Simulation summary

## Zr2FePdCu2In2 [P-4m2]
DFT-r2SCAN results
states at the Fermi level: 0.48 per eV per atom

## intermetallic SrMg2In3 [P6_3/mmc]
DFT-r2SCAN results
states at the Fermi level: 0.48 per eV per atom

## Sc6RhAs2 [P-62m]
DFT-r2SCAN results
states at the Fermi level: 0.50 per eV per atom

## BaAgZnSb2 (barium silver zinc antimonide) [I-4m2]
r2SCAN+rVV10 results
states at the Fermi level: 0.34 per eV per atom